| crystal | space group | system | theory | real part of the refractive index at 546 nm (provided the direct gap exceeds the photon energy) | double refraction at 546 nm (if that is longer than the direct-gap wavelength) |
|---|---|---|---|---|---|
| Ba₇SrCaSi₁₂O₁₅C₆N₂₀ | P1 | gap: own, wavelength: 546, thickness: 500 | r2SCAN with independent particles and PBE0's gap, at 546 nm | 1.76 | 0.220 |